compound	space group	theory	reflectivity (450 nm) [%]	reflectivity (550 nm) [%]	reflectivity (633 nm) [%]	reflectivity (650 nm) [%]
Ni2PtIn	I4/mmm	r²SCAN	49	59	63	64
LaAg3Zn2	Cmcm	r²SCAN	56	64	63	63
Fe2Ni2Ir	C2/m	r²SCAN	60	63	66	66
Sc2ZrNi3	Cmmm	r²SCAN	41	40	39	40
LaAgZn11	C2/m	r²SCAN	71	72	69	69
Ca2IrPd3Si4	P-4m2	r²SCAN	50	61	62	63
Mo9Se11	P6_3/m	r²SCAN	38	37	35	37
Cs2Y2Bi2S	I4/mmm	r²SCAN+rVV10	31	30	30	31
Ag7Au2	P-31m	r²SCAN	74	94	95	95
LaZnIn2	Cmcm	r²SCAN	61	61	59	59
Cu2Au4Zn5	P2/m	r²SCAN	64	68	66	66
Hf2IrN2	I4/mmm	r²SCAN	30	30	36	37
La3Zn2Ge	P-3m1	r²SCAN	54	56	61	61
CuCr2PuO8	Cmmm	r²SCAN+U	26	27	24	24
ZrNb2Tc3	P4/mmm	r²SCAN	59	63	63	61
FeBe4Al	F-43m	r²SCAN	50	50	51	51
YHfZr2P4	P2/m	r²SCAN	36	33	35	36
Zn12InAl6	R-3m	r²SCAN	85	85	85	84
PtCu4Zn4	I4/mmm	r²SCAN	52	61	77	79
Mg5PdIn4	P4/mmm	r²SCAN	78	80	81	81
ZrTa2Si	Cmcm	r²SCAN	50	52	54	54
AgSc6S4	Cmcm	r²SCAN	36	47	56	56
C15 ZrNi2	-	r²SCAN	52	63	68	69
HfTa2Ru	Immm	r²SCAN	59	59	58	58
PaIrAl5	P4/mmm	r²SCAN	53	53	58	57
Sr2Ga3Ge	Fmmm	r²SCAN	41	50	45	44
Nb3Ga2C	P4_132	r²SCAN	48	55	58	59
MgCo2Sn4	R-3m	r²SCAN	47	47	47	48
Ca2IrCuAl	Imm2	r²SCAN	47	50	53	54
Ba3Ag2Zn2P4	P-3m1	r²SCAN+rVV10	38	42	39	38
CuAgZn	Imm2	r²SCAN	54	92	94	94
VNi5Zn2	I4/mmm	r²SCAN	68	70	68	68